{"compound": "hexagonal CuFe3O5", "space_group": "#189", "method": "r2SCAN+U", "angle between moments on the nearest non-collinearly aligned neighbours [°]": 120, "magnetization allowing for noncollinear spins [T]": 0.00, "net moment per magnetic atom from an unconstrained noncollinear calculation [μB]": 0.00}